Calculated properties

Within r²SCAN+U, rhombohedral MgNiO2 (R-3m, rhombohedral) is found to have an isochoric specific heat capacity (298 K) of 0.667 kJ/(kg K).
Within r2SCAN meta-GGA, Na2UTe2O10 (C2/m) is found to have an isochoric specific heat capacity (298 K) of 0.408 kJ/(kg K).
Within r²SCAN+rVV10, tetragonal uranium oxytribromide (P42/mnm, tetragonal) is found to have an isochoric specific heat capacity (298 K) of 0.237 kJ/(kg K).
CuZn2(PO4)2 (P-1) was studied in r2SCAN meta-GGA, where its isochoric specific heat capacity (298 K) equals 0.568 kJ/(kg K).
Within r2SCAN meta-GGA, monoclinic In3GaN4 (Cm, monoclinic) is found to have an isochoric specific heat capacity (298 K) of 0.324 kJ/(kg K).
orthorhombic calcium borohydride borate (Cmc21, orthorhombic) was studied in r2SCAN meta-GGA, where its isochoric specific heat capacity (298 K) equals 1.18 kJ/(kg K).
monoclinic LiPr2(CN2)2F3 (C2/c, monoclinic) was studied in r2SCAN meta-GGA, where its isochoric specific heat capacity (298 K) equals 0.521 kJ/(kg K).
Tm2Cu2O5 (Pna21) was studied in r2SCAN meta-GGA, where its isochoric specific heat capacity (298 K) equals 0.332 kJ/(kg K).
Within r2SCAN meta-GGA, MgZn2S3 (Cmc21) is found to have an isochoric specific heat capacity (298 K) of 0.532 kJ/(kg K).
Within r2SCAN meta-GGA, monoclinic potassium 5-azidotetrazolate (P21/c, monoclinic) is found to have an isochoric specific heat capacity (298 K) of 0.854 kJ/(kg K).
Within r2SCAN meta-GGA, monoclinic cesium diuranate (C2/m, monoclinic) is found to have an isochoric specific heat capacity (298 K) of 0.268 kJ/(kg K).
Within r2SCAN meta-GGA, tetragonal Rb2PdF4 (P4/mmm, tetragonal) is found to have an isochoric specific heat capacity (298 K) of 0.442 kJ/(kg K).
Within r²SCAN+rVV10, tetragonal MnAl2Te4 (I-42m, tetragonal) is found to have an isochoric specific heat capacity (298 K) of 0.264 kJ/(kg K).
monoclinic MgZn3S4 (Pm, monoclinic) was studied in r2SCAN meta-GGA, where its isochoric specific heat capacity (298 K) equals 0.512 kJ/(kg K).
Within r²SCAN+U, monoclinic MnSn(PO4)2 (P21/m, monoclinic) is found to have an isochoric specific heat capacity (298 K) of 0.542 kJ/(kg K).
B1 magnesium oxide was studied in r2SCAN meta-GGA, where its isochoric specific heat capacity (298 K) equals 0.907 kJ/(kg K).
triclinic TiV3O8 (P1, triclinic) was studied in r²SCAN+U, where its isochoric specific heat capacity (298 K) equals 0.661 kJ/(kg K).
Within r²SCAN+rVV10, NaScCl4 (Pbcn) is found to have an isochoric specific heat capacity (298 K) of 0.665 kJ/(kg K).
triclinic MoC4O4F6 (P-1, triclinic) was studied in r²SCAN+U+rVV10, where its isochoric specific heat capacity (298 K) equals 0.701 kJ/(kg K).
Within r²SCAN+rVV10, orthorhombic vanadium pentoxide (Pnma, orthorhombic) is found to have an isochoric specific heat capacity (298 K) of 0.676 kJ/(kg K).